Calculated properties

Y$_{2}$AsO [R-3m, rhombohedral] was studied in r2SCAN meta-GGA, where its energy above hull (E$_{hull}$) equals 279 meV per atom, its atomization energy per atom equals 5.73 eV per atom, its N(E$_{F}$) equals 0.36 per eV per atom, its γ$_{bare}$ equals 3.36 mJ/(mol K²) and its crystallographic density D$_{x}$ equals 5.90 g/cc.
Within r2SCAN+rVV10, amorphous Si$_{0.73}$Y$_{0.27}$O$_{0.782}$N$_{0.722}$ (remark: a learned potential made the glass) is found to have a vibrational entropy at 300 K of 1.68 k_B per atom and an E$_{ZPE}$ of 96.6 meV per atom.
Within r2SCAN meta-GGA, SrMgIn$_{2}$ [P4/mmm, tetragonal] is found to have an energy above hull (E$_{hull}$) of 91 meV per atom, an atomization energy per atom of 2.46 eV per atom, a N(E$_{F}$) of 0.31 per eV per atom, a γ$_{bare}$ of 2.96 mJ/(mol K²) and a crystallographic density D$_{x}$ of 5.18 g/cc.
Ba$_{6}$GaBr$_{5}$ [C2/m, monoclinic] was studied in r2SCAN+rVV10, where its energy above hull (E$_{hull}$) equals 6 meV per atom, its atomization energy per atom equals 3.67 eV per atom, its N(E$_{F}$) equals 0.40 per eV per atom, its γ$_{bare}$ equals 11.3 mJ/(mol K²) and its crystallographic density D$_{x}$ equals 4.81 g/cc.
MoO$_{2}$Cl$_{2}$·H$_{2}$O [Pmn2$_{1}$, orthorhombic] was studied in r2SCAN+rVV10, where its phonon contribution to the entropy (T = 50 K) equals 23.2 J/(mol K), its phonon contribution to the entropy (T = 100 K) equals 60.8 J/(mol K), its phonon contribution to the entropy (T = 200 K) equals 129.6 J/(mol K), its phonon contribution to the entropy (T = 298 K) equals 182.4 J/(mol K), its phonon contribution to the entropy (T = 600 K) equals 290.4 J/(mol K) and its phonon contribution to the entropy (T = 1000 K) equals 378.4 J/(mol K).
Within Eliashberg theory (on r2SCAN's linear response, with PBEsol's spin-orbit correction), W$_{2}$B [I4/m, tetragonal] is found to have a Sommerfeld constant from r2SCAN with any spin-orbit coupling correction included of 5.85 mJ/(mol K²), an anisotropic Eliashberg Tc with the r2SCAN functional (incl. SOC correction, if any) of 5.2 K, an electron-phonon coupling constant λ of 0.66, an isotropic Eliashberg T$_{c}$ of 4.8 K, a relative spread of the superconducting gap over the Fermi surface (r2SCAN, with any SOC correction) of 29 % and a clean-limit λ$_{L}$ (r2SCAN, SOC-corrected where applicable) of 52 nm. In the lab, W2B (I4/mcm) shows a superconducting temperature of 3.1 K. In the lab, W2B (I4/mcm) shows a Sommerfeld coefficient of 5.19 mJ/(mol K²).
Within PBEsol+DMFT, TiMn2Ga [Fm-3m] (on the lattice of WMn2Ga) is found to have an electronic specific heat coefficient C$_{el}$/T of 62.88 mJ/(mol K²).
Within PBEsol+DMFT, 1T-LiTiS$_{2}$ [P-3m1, trigonal] is found to have an electronic specific heat coefficient C$_{el}$/T of 7.088 mJ/(mol K²).